| Crystal | Symmetry | Case | Theory | Remark | Result |
|---|---|---|---|---|---|
| LaY7O12 | C2/c | hole carriers | r2SCAN + spin-orbit coupling | The holes are so heavy that they may hop rather than move in bands, which the calculation assumes | Seebeck coefficient S at T = 900 K and doping concentration 1e+18 cm⁻³ 838 μV K⁻¹; Seebeck coefficient S at T = 900 K and doping concentration 1e+19 cm⁻³ 640 μV K⁻¹; Seebeck coefficient S at T = 900 K and doping concentration 1e+20 cm⁻³ 441 μV K⁻¹; Seebeck coefficient S at T = 900 K and doping concentration 1e+21 cm⁻³ 242 μV K⁻¹ |
| Sb4Se3 | R-3m | conduction electrons | r2SCAN + spin-orbit coupling | The undoped crystal's own electrons and holes change the coefficient by 10 μV/K or more up to 10¹⁹ per cm³ at 300 K, up to 10²⁰ at 600 K and up to 10²⁰ at 900 K, and the second set's often at heavier doping and lower temperature too. Those values, of which some even have their sign reversed, hang on the gap, and on giving electrons and holes the same relaxation time. r2SCAN usually makes a gap too narrow. HSE06 gives these bands a gap of 0.04 eV | Seebeck coefficient S at T = 900 K and doping concentration 1e+19 cm⁻³ -15 μV K⁻¹; Seebeck coefficient S at T = 900 K and doping concentration 1e+20 cm⁻³ -114 μV K⁻¹; Seebeck coefficient S at T = 900 K and doping concentration 1e+21 cm⁻³ -85 μV K⁻¹ |
| beta-InSe | P63/mmc | electrons | HSE06 + spin-orbit coupling | - | Seebeck coefficient S at T = 900 K and doping concentration 1e+18 cm⁻³ -381 μV K⁻¹; Seebeck coefficient S at T = 900 K and doping concentration 1e+19 cm⁻³ -195 μV K⁻¹; Seebeck coefficient S at T = 900 K and doping concentration 1e+20 cm⁻³ -84 μV K⁻¹ |
| Sc4Zr3O12 | P1 | conduction electrons | HSE06 + spin-orbit coupling | - | Seebeck coefficient S at T = 900 K and doping concentration 1e+18 cm⁻³ -794 μV K⁻¹; Seebeck coefficient S at T = 900 K and doping concentration 1e+19 cm⁻³ -596 μV K⁻¹; Seebeck coefficient S at T = 900 K and doping concentration 1e+20 cm⁻³ -398 μV K⁻¹; Seebeck coefficient S at T = 900 K and doping concentration 1e+21 cm⁻³ -206 μV K⁻¹ |
| RbLiS | P4/nmm | conduction electrons | r2SCAN + spin-orbit coupling | - | Seebeck coefficient S at T = 900 K and doping concentration 1e+18 cm⁻³ -510 μV K⁻¹; Seebeck coefficient S at T = 900 K and doping concentration 1e+19 cm⁻³ -315 μV K⁻¹; Seebeck coefficient S at T = 900 K and doping concentration 1e+20 cm⁻³ -142 μV K⁻¹ |
| SrSe2 | I4/mcm | hole carriers | r2SCAN + spin-orbit coupling | The undoped crystal's own electrons and holes change the coefficient by 10 μV/K or more up to 10¹⁸ per cm³ at 900 K, and the second set's often at heavier doping and lower temperature too. Those values hang on the gap, and on giving electrons and holes the same relaxation time. r2SCAN usually makes a gap too narrow. HSE06 gives these bands a gap of 1.47 eV | Seebeck coefficient S at T = 900 K and doping concentration 1e+18 cm⁻³ 427 μV K⁻¹; Seebeck coefficient S at T = 900 K and doping concentration 1e+19 cm⁻³ 386 μV K⁻¹; Seebeck coefficient S at T = 900 K and doping concentration 1e+20 cm⁻³ 202 μV K⁻¹; Seebeck coefficient S at T = 900 K and doping concentration 1e+21 cm⁻³ 75 μV K⁻¹ |
| 2H-AlP | - | hole carriers | HSE06 + spin-orbit coupling | - | Seebeck coefficient S at T = 900 K and doping concentration 1e+18 cm⁻³ 699 μV K⁻¹; Seebeck coefficient S at T = 900 K and doping concentration 1e+19 cm⁻³ 501 μV K⁻¹; Seebeck coefficient S at T = 900 K and doping concentration 1e+20 cm⁻³ 307 μV K⁻¹; Seebeck coefficient S at T = 900 K and doping concentration 1e+21 cm⁻³ 137 μV K⁻¹ |
| K2NaAlF6 | Fm-3m | holes | r2SCAN + spin-orbit coupling | The holes are so heavy that they may hop rather than move in bands, which the calculation assumes | Seebeck coefficient S at T = 900 K and doping concentration 1e+18 cm⁻³ 901 μV K⁻¹; Seebeck coefficient S at T = 900 K and doping concentration 1e+19 cm⁻³ 703 μV K⁻¹; Seebeck coefficient S at T = 900 K and doping concentration 1e+20 cm⁻³ 505 μV K⁻¹; Seebeck coefficient S at T = 900 K and doping concentration 1e+21 cm⁻³ 306 μV K⁻¹ |
| TiNb(PO4)3 | R3c | hole carriers | r2SCAN + spin-orbit coupling | The holes are so heavy that they may hop rather than move in bands, which the calculation assumes | Seebeck coefficient S at T = 900 K and doping concentration 1e+18 cm⁻³ 829 μV K⁻¹; Seebeck coefficient S at T = 900 K and doping concentration 1e+19 cm⁻³ 630 μV K⁻¹; Seebeck coefficient S at T = 900 K and doping concentration 1e+20 cm⁻³ 432 μV K⁻¹; Seebeck coefficient S at T = 900 K and doping concentration 1e+21 cm⁻³ 235 μV K⁻¹ |
| CdSiN2 | Pna21 | hole carriers | r2SCAN + spin-orbit coupling | - | Seebeck coefficient S at T = 900 K and doping concentration 1e+18 cm⁻³ 758 μV K⁻¹; Seebeck coefficient S at T = 900 K and doping concentration 1e+19 cm⁻³ 559 μV K⁻¹; Seebeck coefficient S at T = 900 K and doping concentration 1e+20 cm⁻³ 362 μV K⁻¹; Seebeck coefficient S at T = 900 K and doping concentration 1e+21 cm⁻³ 175 μV K⁻¹ |
| HgBeTe2 | Cm | hole carriers | HSE06 + spin-orbit coupling | - | Seebeck coefficient S at T = 900 K and doping concentration 1e+18 cm⁻³ 551 μV K⁻¹; Seebeck coefficient S at T = 900 K and doping concentration 1e+19 cm⁻³ 357 μV K⁻¹; Seebeck coefficient S at T = 900 K and doping concentration 1e+20 cm⁻³ 190 μV K⁻¹; Seebeck coefficient S at T = 900 K and doping concentration 1e+21 cm⁻³ 77 μV K⁻¹ |
| Ta2O5 | C2 | conduction electrons | r2SCAN + spin-orbit coupling | - | Seebeck coefficient S at T = 900 K and doping concentration 1e+18 cm⁻³ -757 μV K⁻¹; Seebeck coefficient S at T = 900 K and doping concentration 1e+19 cm⁻³ -559 μV K⁻¹; Seebeck coefficient S at T = 900 K and doping concentration 1e+20 cm⁻³ -363 μV K⁻¹; Seebeck coefficient S at T = 900 K and doping concentration 1e+21 cm⁻³ -182 μV K⁻¹ |
| AuIrSe2 | R-3m | conduction electrons | HSE06 + spin-orbit coupling | - | Seebeck coefficient S at T = 900 K and doping concentration 1e+18 cm⁻³ -668 μV K⁻¹; Seebeck coefficient S at T = 900 K and doping concentration 1e+19 cm⁻³ -471 μV K⁻¹; Seebeck coefficient S at T = 900 K and doping concentration 1e+20 cm⁻³ -277 μV K⁻¹; Seebeck coefficient S at T = 900 K and doping concentration 1e+21 cm⁻³ -119 μV K⁻¹ |
| Cu2HgSiTe3Se | Cm | conduction electrons | HSE06 + spin-orbit coupling | - | Seebeck coefficient S at T = 900 K and doping concentration 1e+18 cm⁻³ -343 μV K⁻¹; Seebeck coefficient S at T = 900 K and doping concentration 1e+19 cm⁻³ -269 μV K⁻¹; Seebeck coefficient S at T = 900 K and doping concentration 1e+20 cm⁻³ -126 μV K⁻¹ |
| CsTa(PO4)2 | C2/m | conduction electrons | HSE06 + spin-orbit coupling | - | Seebeck coefficient S at T = 900 K and doping concentration 1e+18 cm⁻³ -722 μV K⁻¹; Seebeck coefficient S at T = 900 K and doping concentration 1e+19 cm⁻³ -524 μV K⁻¹; Seebeck coefficient S at T = 900 K and doping concentration 1e+20 cm⁻³ -328 μV K⁻¹; Seebeck coefficient S at T = 900 K and doping concentration 1e+21 cm⁻³ -146 μV K⁻¹ |
| CaHfS3 | Pnma | electrons | r2SCAN + spin-orbit coupling | - | Seebeck coefficient S at T = 900 K and doping concentration 1e+18 cm⁻³ -715 μV K⁻¹; Seebeck coefficient S at T = 900 K and doping concentration 1e+19 cm⁻³ -517 μV K⁻¹; Seebeck coefficient S at T = 900 K and doping concentration 1e+20 cm⁻³ -321 μV K⁻¹; Seebeck coefficient S at T = 900 K and doping concentration 1e+21 cm⁻³ -134 μV K⁻¹ |
| AgIrS2 | P21/m | conduction electrons | HSE06 + spin-orbit coupling | - | Seebeck coefficient S at T = 900 K and doping concentration 1e+18 cm⁻³ -681 μV K⁻¹; Seebeck coefficient S at T = 900 K and doping concentration 1e+19 cm⁻³ -483 μV K⁻¹; Seebeck coefficient S at T = 900 K and doping concentration 1e+20 cm⁻³ -289 μV K⁻¹; Seebeck coefficient S at T = 900 K and doping concentration 1e+21 cm⁻³ -124 μV K⁻¹ |
| CaZrTeO6 | P-31c | holes | r2SCAN + spin-orbit coupling | The holes are so heavy that they may hop rather than move in bands, which the calculation assumes | Seebeck coefficient S at T = 900 K and doping concentration 1e+18 cm⁻³ 883 μV K⁻¹; Seebeck coefficient S at T = 900 K and doping concentration 1e+19 cm⁻³ 685 μV K⁻¹; Seebeck coefficient S at T = 900 K and doping concentration 1e+20 cm⁻³ 486 μV K⁻¹; Seebeck coefficient S at T = 900 K and doping concentration 1e+21 cm⁻³ 287 μV K⁻¹ |
| Ba4SnF10 | I4/m | hole carriers | HSE06 + spin-orbit coupling | The holes are so heavy that they may hop rather than move in bands, which the calculation assumes | Seebeck coefficient S at T = 900 K and doping concentration 1e+18 cm⁻³ 771 μV K⁻¹; Seebeck coefficient S at T = 900 K and doping concentration 1e+19 cm⁻³ 573 μV K⁻¹; Seebeck coefficient S at T = 900 K and doping concentration 1e+20 cm⁻³ 373 μV K⁻¹; Seebeck coefficient S at T = 900 K and doping concentration 1e+21 cm⁻³ 164 μV K⁻¹ |
| Ca2BiF | P21/c | conduction electrons | r2SCAN + spin-orbit coupling | The undoped crystal's own electrons and holes change the coefficient by 10 μV/K or more up to 10¹⁸ per cm³ at 900 K, and the second set's often at heavier doping and lower temperature too. Those values hang on the gap, and on giving electrons and holes the same relaxation time. r2SCAN usually makes a gap too narrow | Seebeck coefficient S at T = 900 K and doping concentration 1e+18 cm⁻³ -643 μV K⁻¹; Seebeck coefficient S at T = 900 K and doping concentration 1e+19 cm⁻³ -481 μV K⁻¹; Seebeck coefficient S at T = 900 K and doping concentration 1e+20 cm⁻³ -292 μV K⁻¹; Seebeck coefficient S at T = 900 K and doping concentration 1e+21 cm⁻³ -142 μV K⁻¹ |
| AgZn2GaO4 | I-42m | electrons | r2SCAN + spin-orbit coupling | The undoped crystal's own electrons and holes change the coefficient by 10 μV/K or more up to 10¹⁸ per cm³ at 600 K and up to 10¹⁹ at 900 K, and the second set's often at heavier doping and lower temperature too. Those values hang on the gap, and on giving electrons and holes the same relaxation time. r2SCAN usually makes a gap too narrow. HSE06 gives these bands a gap of 1.60 eV | Seebeck coefficient S at T = 900 K and doping concentration 1e+18 cm⁻³ -202 μV K⁻¹; Seebeck coefficient S at T = 900 K and doping concentration 1e+19 cm⁻³ -191 μV K⁻¹; Seebeck coefficient S at T = 900 K and doping concentration 1e+20 cm⁻³ -92 μV K⁻¹ |